Task: estimate the MACE-MPA-0 (machine-learned potential) result for Hf2AsP (R3m).
Answer: cell volume (hexagonal axes) 225.9 Å³ and number of atoms in the cell 12